Calculated properties

BiSbTe<sub>2</sub>S [No. 160]
functional: optB86b-vdW
net moment: 0.00 μB per formula unit

Cu<sub>2</sub>Ni<sub>7</sub> [No. 189]
functional: HSE06
remark: another spin order may be lower
total spin moment: 5.78 μB/formula unit

Tl2Cu2ZrTe4 [C2/m]
functional: r2SCAN+rVV10
net moment: 0.00 μB/formula unit

Na<sub>6</sub>B<sub>2</sub>O<sub>7</sub> [No. 2]
functional: HSE06
magnetic moment: 0.00 μB per formula unit